First-principles data

r2SCAN predicts that PdAg2Au2 in Pmmn (2 + 2 superlattice) has a mean nearest-neighbour (NN) distance of silver for a coordination number of 12 of 2.876 Å.